Calculated properties

crystal & symmetry & method & result \\
\hline
Li3PaPu2Se6 & C2/m & DFT-r2SCAN & net magnetization 1.00 μB per atom \\
orthorhombic Y₂Zn₂Sn & Cmmm & DFT-r2SCAN & density of states at the Fermi level 0.67 per eV per atom \\